Calculated properties

ZrRh in Pm-3m by DFT (PBE) -> unit cell volume (2 atoms) 35.72 Å³
GaLaTeSe in Pm by PET-MAD-S 1.6+D3(BJ) (machine-learned potential) -> unit cell volume 219.4 Å³, number of atoms in the cell 8
Zr₂Al₂O₇ in Fd-3m by DFT (PBEsol) -> unit cell volume 961.3 Å³, number of formula units Z 8
Zr2Ni2GaSb in R3m by r²SCAN+rVV10 -> unit cell volume (hexagonal axes, 18 atoms) 320.6 Å³, volume per atom 17.81 Å³